First-principles data

Hartree-Fock run on CuGa4AlTe8 [P-42m], uniaxial strain ∥ [001]: -3% finished: strong optical absorption onset E_onset at 10 μm⁻¹ = 6.420 eV, reflectance at 589 nm = 14.85 %, refractive index at a wavelength of 589 nm = 2.254, k at 589 nm = 0.000, refractive index at a wavelength of 193 nm = 3.149, k at 193 nm = 0.137
r2SCAN run on SrBi2O6 [P-31m], uniaxial strain ∥ [11-20]: +2% finished: strong optical absorption onset E_onset at 10 μm⁻¹ = 2.758 eV, reflectance at 589 nm = 16.49 %, refractive index at a wavelength of 589 nm = 2.363, k at 589 nm = 0.098, refractive index at a wavelength of 193 nm = 2.159, k at 193 nm = 0.644
r2SCAN run on Cs2TiF6 [Fm-3m] finished: strong optical absorption onset E_onset at 10 μm⁻¹ = 5.809 eV, reflectance at 589 nm = 4.922 %, refractive index at a wavelength of 589 nm = 1.570, k at 589 nm = 0.000, refractive index at a wavelength of 193 nm = 0.764, k at 193 nm = 1.227
HSE06 run on ordered HfSi0.5Ge0.5O4 [I-4m2] finished: strong optical absorption onset E_onset at 10 μm⁻¹ = 7.537 eV, reflectance at 589 nm = 8.929 %, refractive index at a wavelength of 589 nm = 1.852, k at 589 nm = 0.000, refractive index at a wavelength of 193 nm = 2.160, k at 193 nm = 0.000